r2SCAN predicts that antifluorite Mg2Sn has a length of lattice vector a of 6.761 Å. As measured, it has a = 6.76 Å (cF12).

r2SCAN+rVV10 predicts that La2AgSb (space group P4/mmm) has a real part ε1 of the complex permittivity for 633 nm light of 1.2 and an ε2 at 633 nm of 12.

r2SCAN predicts that SrMgPtZn2 (space group #44) has a real part ε1 of the complex permittivity for 633 nm light of -13 and an ε2 at 633 nm of 11.

HSE06 gives interstitial Zr in Zr2WO4(PO4)2 (space group #60) a (3+/4+) defect level above the top of the valence band of 3.19 eV, a (3+/4+) defect level below the bottom of the conduction band of 2.08 eV, a (2+/3+) defect level above the top of the valence band of 3.93 eV and a (2+/3+) defect level below the bottom of the conduction band of 1.35 eV.

r2SCAN+U and HSE06 gives NiIn2SnO6 (space group #146) a highest electromechanical coupling k² in the thickness-shear mode of 1.4 %, a maximum e31,f of a clamped film of 0.39 C/m² and a maximum harvesting FOM (e31,f)²/(ε_0ε_r) of 1.6 GPa.

r2SCAN predicts that CrMnAl2 (space group P4mm) has an absolute value of the nuclear quadrupole coupling constant of manganese of 2.75 MHz and a highest Mn NQR frequency of 0.824 MHz.

r2SCAN gives a neutral Sc-site vacancy (next to 4 S and 2 Se) in ordered ScSe0.25S0.75 (space group #221) (supercell size: 32 atoms) an electronic density of states near the Fermi level (within about 0.4 eV) of 0.539 states/eV per atom.

TM predicts that a (001) slab of Pt8PdAl2 (space group #12) (11.9 Å thick film) has a WF of 4.94 eV.

r2SCAN gives Sm4Re3Al5 (space group #20) a shear modulus of elasticity of 55 GPa and a modulus of elasticity in tension of 141 GPa.

HSE06 predicts that K2BaRhO4 (space group I-4m2) has a calculated band-gap energy of 2.46 eV.

r2SCAN predicts that Ag3(O2)F2 (space group #12) has a magnetic moment at the O site of 0.28 Bohr magnetons.

PBEsol predicts that Nb2Ru2CN (space group Pm) has a lowest zone-center optical phonon frequency (negative if imaginary) of 114.3 1/cm, an electron-phonon interaction constant lambda of 0.709 and a mean free path of electrons at 300 K of 2.042 nm.